Simulation summary

## zirconium diselenide [I4/m]
r2SCAN+rVV10 results
nearest neighbours (Zr–Se): 2.64 Å

## CaRhAg [Imma]
r²SCAN results
nearest neighbours (Rh–Rh): 2.73 Å
nearest neighbours (Ag–Ag): 2.74 Å
nearest neighbours (Ca–Rh): 3.16 Å